compound; space group; case; method; remark; result
substitutional Sn on the Si site at the MoSi2(110)/Si(001) interface; -; 1.12·10¹⁴ at./cm²; r2SCAN; "an idealized interface; this method failed its lab check"; "electron barrier 0.57 eV; hole barrier 0.21 eV"
erbium(III) selenite; P-1, no. 2; -; r2SCAN; -; "rms displacement along one axis at 298 K (Er) 0.083 Å; rms displacement along one axis at 298 K (Se) 0.089 Å; rms displacement along one axis at 298 K (O) 0.116 Å"
FeTi2O2(PO4)2; P21/c; neutral Fe vacancy, Fe-rich; r²SCAN+U; -; change of net moment -2 μB
Sr6Ag2Ga; Fmmm, no. 69; -; r2SCAN; -; volume 37.7 Å³ per atom
Na3AlS3 (001) surface; P21/c, no. 14; terminated by S over Na; r2SCAN; -; outer atoms move out from slab middle (S) -0.09 Å
Cd5Se3Te2; Imm2, no. 44; -; PBEsol; -; formation energy -0.48 eV per atom
lanthanum ammonium sulfate; P21/m, no. 11; hole-type charge carriers; HSE06 with spin–orbit coupling; The holes are so heavy that they may hop rather than move in bands, which the calculation assumes; "Seebeck coefficient at 300 K (doping 1e+18 per cm³) 759 μV/K; Seebeck coefficient at 300 K (doping 1e+19 per cm³) 561 μV/K; Seebeck coefficient at 300 K (doping 1e+20 per cm³) 365 μV/K; Seebeck coefficient at 300 K (doping 1e+21 per cm³) 183 μV/K"
Na2AcPuO6; P21/c, no. 14; -; r²SCAN+U; -; "electrons per atom (filled shells, Pu 5f) 4.7; band centre from the valence band top (filled shells, Pu 5f) -1.68 eV; electrons per atom (filled shells, O 2p) 4.6; band centre from the valence band top (filled shells, O 2p) -1.71 eV"
K2AgMgF6; P4/mmm, no. 123; -; r2SCAN; -; largest spin moment within a sphere 0.29 μB
Au2AgIn; I4/mmm; -; r2SCAN; -; mean interband ε2 from 800 to 2500 nm 15
Mg4VO5; I4/m, no. 87; -; r2SCAN; -; "free path beyond which half of the heat is carried at 300 K by the Boltzmann equation in r2SCAN 67.8 nm; share of the heat-carrying phonons' scattering that is by four-phonon collisions at 300 K by the Boltzmann equation in r2SCAN 6.0 %"
CoPO3F·3H2O; P-1, no. 2; -; r²SCAN+U+rVV10; -; "elastic constant (C24) 5.1 GPa; elastic constant (C25) -8.6 GPa; elastic constant (C26) -9.3 GPa; elastic constant (C34) -2.3 GPa; elastic constant (C35) 2.2 GPa; elastic constant (C36) -3.3 GPa"
NaBrF2; P63/mmc, no. 194; -1.5% strain along the [0001] axis, no transverse cell relaxation; BEEF-vdW; -; "energy relative to the unstrained cell 1.343 meV/atom; uniaxial stress, positive in tension -1.151 GPa"
YAgSSe; R-3m, no. 166; -; MS1; doubtful: it includes the strain energy of another functional's geometry; formation energy -1.33 eV per atom
ZrVO4; C2/c, no. 15; -; r²SCAN+U; -; formation energy -3.15 eV per atom
K4Sc3GaO8; R-3m, no. 166; -; r2SCAN; -; volume 13.3 Å³ per atom